At the HSE06 hybrid DFT level, Pb3SSe2 (C2/m) shows a unit cell volume (Z = 2) of 341.1 Å³.
According to DFT (PBEsol), Ga₂GeSn₅Ti₄ (#8) has a unit cell volume of 446.9 Å³ and a number of formula units Z of 2.
At the r2SCAN+rVV10 level, Mn₃Ni₅ (#65) shows a unit cell volume of 181.6 Å³ and a number of formula units Z of 2.
At the PET-OMAD-S (machine-learned potential) level, akimotoite (MgSiO3) (R-3) shows a unit cell volume (hexagonal axes, 30 atoms) of 265.5 Å³.
According to DFT (PBE), Ga₂Pt₂Y (#139) has a unit cell volume of 190.1 Å³, a number of atoms in the cell of 10 and a volume per atom of 19.01 Å³.
According to DFT (PBEsol), Co2RhAl3 (P-3m1) has a unit cell volume (Z = 1) of 71.65 Å³ and a volume per atom of 11.94 Å³.
At the r2SCAN meta-GGA level, Cu₂MgSr (#194) shows a unit cell volume of 183.6 Å³ and a number of formula units Z of 2.
At the r2SCAN meta-GGA level, Ir₂Ru₂V (#15) shows a unit cell volume (Z = 4) of 273.2 Å³.
According to r2SCAN+U, VTcF7 (Cmmm) has a unit cell volume (Z = 4) of 484.6 Å³ and a volume per atom of 13.46 Å³.
At the DFT (PBE) level, O₆Si₂V (#136) shows a unit cell volume (Z = 2) of 156.2 Å³ and a volume per atom of 8.680 Å³.
According to DFT (PBE), YGaO3 (R3c) has a unit cell volume (hexagonal axes) of 352.0 Å³ and a number of atoms in the cell of 30.
At the r2SCAN meta-GGA level, Au₃GeP₇ (#11) shows a unit cell volume of 409.6 Å³ and a number of formula units Z of 2.